LaCuSi (space group P6_3/mmc), holes in the valence band
functional: HSE06 + SOC
thermopower S with 1e+18 carriers/cm³ at 300 K: -13 uV/K
thermopower S with 1e+19 carriers/cm³ at 300 K: -13 uV/K
thermopower S with 1e+20 carriers/cm³ at 300 K: -14 uV/K

Ba3Pd3In8 (space group Immm)
functional: r²SCAN
absorptive part of the interband relative permittivity at 3 eV: 11
absorptive part of the interband relative permittivity at 5 eV: 4.7

ordered In0.5Al0.5Sb0.25As0.75 (space group P-4m2)
functional: PBEsol+D3(BJ)-ATM
lowest zone-center optical phonon frequency (negative if imaginary): 31.27 cm^-1

ordered Cd0.2Hg0.8S0.8Se0.2 (space group R3m)
functional: HSE
calculated smallest valence-to-conduction band gap at the same k-point: 0.546 eV

Y3TaO7(010) [C222_1] on a Cu2ZnSnS4(001) [I-4] substrate
functional: r2SCAN+rVV10 with HSE06 band edges
E_v(Y3TaO7) - E_v(Cu2ZnSnS4): -2.92 eV
E_c(Y3TaO7) - E_c(Cu2ZnSnS4): 0.812 eV

Cr2Pt6B, (111)-oriented film, ~14 Å thick, indexed on the ordered crystal's axes, outermost Cr replaced by Mo
functional: HSE
WF: 5.56 eV

C16H14N2S3 (space group P-1)
functional: HSE
calculated minimum direct energy gap: 4.29 eV
calculated band-gap energy (incl. SOC): 4.29 eV

HfSnSi4O12 (space group C2/c)
functional: r2SCAN, of the electrons alone, at long wavelengths
optical anisotropy Δn: 0.047
index of refraction (n): 1.696

GaAl5N5P (space group P3m1), +3% biaxial strain in the (0001) plane, other dimensions held
functional: HSE12
calculated band gap: 0.00 eV

Ga4AlN2As3 (space group R3m), +1% uniaxial strain parallel to [1-100]
functional: GGA-PBEsol
average volume per atom: 17.7 Å³/atom

Pd2AuTe6 (space group P-31m)
functional: rev-vdW-DF2
calculated band gap: 0.00 eV

AuScO2 (space group R-3m)
functional: G₀W₀@r2SCAN (with r2SCAN's spin-orbit coupling added)
calculated minimum direct band gap (G0W0+SOC): 3.15 eV
calculated ΔE_g (direct minus fundamental, SOC-corrected G0W0): 0.00 eV

ZrNi4Ag (100) (space group F-43m), half a plane of Ag termination above 2 Ni
functional: r²SCAN
azimuthally averaged tensile surface stress: 1.9 N/m

monoclinic HfO2, Ti-on-Hf substitution (Ti_{Hf})
functional: HSE
remark: shallow levels aren't counted
highest stable charge state: 1 e
most negative stable charge state: -2 e

MnFeAlB2 (space group Amm2)
functional: r²SCAN
compression modulus: 194 GPa

zinc-blende InBi
functional: PBEsol+D3(BJ)
E_f: 0.13 eV per atom

CoVSe3 (space group Ama2)
functional: r2SCAN+rVV10
average volume per atom: 22.1 Å³/atom

RbNdO2 (space group R-3m)
functional: r²SCAN
shear modulus: 43.5 GPa
Young's modulus of elasticity: 110 GPa
Poisson's ratio: 0.26
theoretical density: 5.75 g/cm^3
bulk modulus under hydrostatic loading: 75.8 GPa
universal anisotropy index A^U: 0.78

CoIrNi2Cu8 (space group I4/mmm)
functional: SevenNet-l3i5 (machine-learned potential)
average volume per atom: 11.8 Å³/atom

film of HfSi on Ge(001)
functional: r²SCAN
areal energy density of the interface: 1.23 J/m2

Mg3RhPd2Ga3 (space group P-62m)
functional: r²SCAN
free-carrier plasma frequency: 4.99 eV
r.m.s. Fermi speed: 6.56 ×10⁵ m/s
interconnect figure of merit ρλ: 14.1 ×10⁻¹⁶ Ω m²
minimum plasma frequency: 4.63 eV
max. plasma freq.: 5.16 eV
ρλ product along the best axis: 13.9 ×10⁻¹⁶ Ω m²

MoMn2B4 (space group Immm)
functional: GGA-PBEsol
current-weighted electron mean free path at 300 K: 15 nm
current polarization (j_maj − j_min)/(j_maj + j_min): 33 %

ordered Hg0.8Cd0.2Te0.2Se0.8 (space group I-4m2)
functional: r2SCAN+rVV10
remark: without LO-TO splitting
ω_max(Γ): 180 cm^-1

La3BiO (space group Pm-3m)
functional: r2SCAN+rVV10
number of 5d electrons per lanthanum atom in filled states: 2.1
barycentre of the filled part of the La 5d band referenced to the Fermi energy: -2.02 eV
number of 4f electrons per lanthanum atom in filled states: 0.2
barycentre of the filled part of the La 4f band referenced to the Fermi energy: -1.94 eV
number of 6s electrons per bismuth atom in filled states: 1.6
barycentre of the filled part of the Bi 6s band referenced to the Fermi energy: -11.28 eV